With r2SCAN+U, we obtain for K2NiF4-type CoLaSrO4 (I4mm) a density of 6.53 g/cm³.

Calculations on Cu on SiGe(110) with DFT (r2SCAN) yield an interface energy of 0.898 J/m².

Calculations on Pd9Ca2Sr (R-3m) with DFT (r2SCAN) yield a permittivity at 633 nm (ε1) of -7.1 and a permittivity at 633 nm (ε2) of 21.

With MACE-MPA-0 (machine-learned potential), we obtain for TiAg2Cs2Se4 (C222) a lowest optical phonon at the zone centre (negative if imaginary) of 24.20 cm⁻¹.

With r2SCAN+rVV10 shifted to the HSE06 gap, we obtain for AuRb2I (R-3m) a refractive index at 589 nm (across c) of 2.01 and a refractive index at 589 nm (along c) of 1.99.

Calculations on In3KCs2F12 (R-3m) with DFT (r2SCAN) yield a field gradient Vzz (Cs) of -1.96 ×10²¹ V/m², a field gradient's asymmetry (Cs) of 0.00, a quadrupole coupling size (Cs) of 0.162 MHz, a highest NQR line (Cs) of 0.035 MHz, a field gradient Vzz (K) of 3.01 ×10²¹ V/m² and a field gradient's asymmetry (K) of 0.00.

With r2SCAN+rVV10, we obtain for glassy In2O3-HfO2-Ga2O3-ZnO (molar ratio 25.9:35:14:25.2) (remark: a learned potential made the glass) a Cahill-Pohl minimum thermal conductivity at 300 K of 0.91 W/(m K), a Cahill-Pohl minimum thermal conductivity at high temperature of 1.0 W/(m K), a longitudinal speed of sound of 4.89 km/s and a transverse speed of sound of 2.51 km/s.

Calculations on La2CuPtO6 (P21/m) with DFT (r2SCAN) yield an elastic constant (C11) of 302 GPa, an elastic constant (C12) of 97.6 GPa, an elastic constant (C13) of 105 GPa, an elastic constant (C22) of 314 GPa, an elastic constant (C23) of 104 GPa and an elastic constant (C33) of 223 GPa.